Computed values

KGaH2 (Pnma), hydrogen monovacancy by the study of a defect (r2SCAN, against HSE06's band edges) -> ΔEf of the defect at midgap under optimal growth conditions for its formation 0.70 eV
InAlS3 (P63mc), P on S's site by the study of a defect (r2SCAN+rVV10, against HSE06's band edges, with one trapped carrier's self-interaction removed) -> ΔEf of the defect at midgap under optimal growth conditions for its formation 0.84 eV, E_peak of the acceptor emission 1.28 eV, classical capture barrier 0.78 eV
KLaS2 (R-3m), interstitial H by the study of a defect (r2SCAN, against HSE06's band edges) -> ΔEf of the defect at midgap under optimal growth conditions for its formation 1.43 eV
Pb4PtTi3O12 (R3c), thallium incorporated on the lead sublattice by the study of a defect (r2SCAN, against HSE06's band edges) -> ΔEf of the defect at midgap under optimal growth conditions for its formation 1.08 eV, classical capture barrier 0.22 eV